{"formula": "WMo2O8", "sg": "P-3m1", "xc": "rev-vdW-DF2", "unit cell volume (11 atoms) [Å³]": 171.2}
{"formula": "L11 NiCu", "sg": "R-3m", "xc": "CHGNet 0.3.0 (machine-learned potential)", "cell volume V (hexagonal axes) [Å³]": 67.20, "number of atoms in the cell": 6, "volume per atom [Å³]": 11.20}
{"formula": "Ba₂Ag₃GaSn₄", "sg": "P4̄m2", "xc": "r²SCAN", "unit cell volume (Z = 1) [Å³]": 267.2, "volume per atom [Å³]": 26.72}
{"formula": "IrCu₁₅", "sg": "P6̄m2", "xc": "SevenNet-0 (machine-learned potential)", "volume of the conventional unit cell [Å³]": 192.6, "number of atoms in the cell": 16, "volume per atom [Å³]": 12.04}
{"formula": "rock-salt LiBr", "sg": "Fm3̄m", "xc": "GGA-PBE", "cell volume V [Å³]": 167.3, "number of atoms in the cell": 8, "volume per atom [Å³]": 20.91}
{"formula": "TbPo", "sg": "Fm3̄m", "xc": "GGA-PBEsol", "unit cell volume [Å³]": 253.7, "number of formula units Z": 4}
{"formula": "LaAu₃F₁₂", "sg": "R3̄c", "xc": "r²SCAN", "unit cell volume (hexagonal axes) [Å³]": 1596, "number of formula units Z": 6}
{"formula": "ZnAl₂Se₄", "sg": "Fd3̄m", "xc": "GGA-PBE", "cell volume (Z = 8) [Å³]": 1249, "volume per atom [Å³]": 22.31}
{"formula": "Pt₂NiAgAl₆", "sg": "P3m1", "xc": "GGA-PBEsol", "volume of the conventional unit cell [Å³]": 156.1, "number of atoms in the cell": 10}
{"formula": "Ta₂MoTiSi₄", "sg": "Pmm2", "xc": "PET-OMAD-S (machine-learned potential)", "volume of the unit cell [Å³]": 120.0, "number of atoms in the cell": 8}
{"formula": "Na₂Li₉Ti₁₉WB₄₈", "sg": "R3m", "xc": "r²SCAN", "cell volume V (hexagonal axes) [Å³]": 2398, "number of formula units Z": 3}
{"formula": "Ge₅Se₄Te", "sg": "I4/mmm", "xc": "GGA-PBEsol", "unit cell volume (20 atoms) [Å³]": 448.6}
{"formula": "HfZrSn", "sg": "I4mm", "xc": "GGA-PBEsol", "cell volume V (Z = 2) [Å³]": 128.9, "volume per atom [Å³]": 21.48}
{"formula": "SrMg₂B₃₀C₆N₂₄", "sg": "P3̄", "xc": "r²SCAN", "unit cell volume (63 atoms) [Å³]": 602.9}
{"formula": "MgCd₄S₃Se₂", "sg": "R3m", "xc": "r²SCAN", "conventional cell volume (hexagonal axes, 30 atoms) [Å³]": 785.2}
{"formula": "AuSbAs2", "sg": "R3m", "xc": "r²SCAN", "conventional cell volume (hexagonal axes) [Å³]": 258.1, "number of atoms in the cell": 12, "volume per atom [Å³]": 21.51}